Calculations on MgAs2 (magnesium arsenide) (I4122) with DFT (r2SCAN) yield an incompressibility of 43 GPa.

Calculations on CaFeSi2O6 (C2/c) with HSE06, Reuss's bound, as under hydrostatic pressure yield an incompressibility of 100 GPa. In experiments on it, the bulk modulus is 120 GPa (hedenbergite).

With DFT (r2SCAN), we obtain for Zn2InAs2 (P-3m1) an incompressibility of 60 GPa.

Calculations on La3Mn4Sn4 intermetallic (Immm) with DFT (r2SCAN) yield an incompressibility of 66 GPa.

With DFT (r2SCAN), we obtain for FeCoSb4 (iron cobalt antimonide) (P2/m) an incompressibility of 90 GPa.

With DFT (r2SCAN), we obtain for V5Mo4Zn intermetallic (P4/mmm) an incompressibility of 198 GPa.

With DFT (r2SCAN), we obtain for KPuP2S7 (P21/c) an incompressibility of 23 GPa.

Calculations on MgSO4·5H2O (P-1) with r²SCAN+rVV10 yield an incompressibility of 41 GPa.

Calculations on RbScSe2 (rubidium scandium selenide) (R-3m) with SevenNet-l3i5 (machine-learned potential) yield an incompressibility of 37 GPa.

With DFT (PBEsol), we obtain for Rb2YScSe4 (P2/m) an incompressibility of 41 GPa.

Calculations on LaNiZn intermetallic (P-62m) with DFT (r2SCAN) yield an incompressibility of 74 GPa.

With PET-MAD-S 1.6 (machine-learned potential), we obtain for Ag2CdSnTe3Se (Cm) an incompressibility of 42 GPa.

With HSEsol, we obtain for carbon (Fd-3m) an incompressibility of 480 GPa. In the lab, C (Fd-3m) shows a bulk modulus of 442 GPa (diamond, isothermal).

With DFT (r2SCAN), we obtain for Dy6Zn23 intermetallic (Fm-3m) an incompressibility of 86 GPa.

Calculations on ZrRu6Al5 intermetallic (Immm) with DFT (r2SCAN) yield an incompressibility of 214 GPa.

With DFT (r2SCAN), we obtain for Ti3VGa2 intermetallic (Cmmm) an incompressibility of 118 GPa.

Calculations on ZrRuPtZn intermetallic (Pmmm) with SevenNet-l3i5 (machine-learned potential) yield an incompressibility of 191 GPa.

With DFT (r2SCAN), we obtain for Fe4Pd5Pt4 intermetallic (I4/m) an incompressibility of 204 GPa.

Calculations on Cd3SbI3 (Pm-3m) with DFT (PBEsol) yield an incompressibility of 41 GPa.

Calculations on CeMnNi4 (F-43m) with DFT (r2SCAN) yield an incompressibility of 146 GPa.

Calculations on UIrGe2 (uranium iridium germanide) (Immm) with DFT (r2SCAN) yield an incompressibility of 134 GPa.

With SevenNet-l3i5+D3(BJ) (machine-learned potential), we obtain for LaGaCO (R-3m) an incompressibility of 134 GPa.

With r²SCAN+U, we obtain for Sr2MnMoO6 (P1) an incompressibility of 135 GPa.

Calculations on VMo2O6 (vanadium molybdenum oxide) (P42/mnm) with DFT (r2SCAN) yield an incompressibility of 264 GPa.

Calculations on TlTaF6 (thallium tantalum fluoride) (R-3) with DFT (PBEsol) yield an incompressibility of 13 GPa.

Calculations on Ba2ZnWO6 (Fm-3m) with DFT (r2SCAN) yield an incompressibility of 142 GPa.

Calculations on MgFe3Ni4Sb4 (P-43m) with DFT (r2SCAN) yield an incompressibility of 116 GPa.

With DFT (r2SCAN), we obtain for CuRhS2 (copper rhodium sulfide) (P21/m) an incompressibility of 105 GPa.

With SevenNet-l3i5 (machine-learned potential), we obtain for Y2MnPd4As3 (yttrium manganese palladium arsenide) (P-4m2) an incompressibility of 100 GPa.

Calculations on PbTe2 (lead telluride) (Pa-3) with r²SCAN+rVV10 yield an incompressibility of 35 GPa.

Calculations on Ba(OCN)I (Pnma) with DFT (r2SCAN) yield an incompressibility of 30 GPa.

With DFT (r2SCAN), we obtain for GaPSeS3 (P1) an incompressibility of 25 GPa.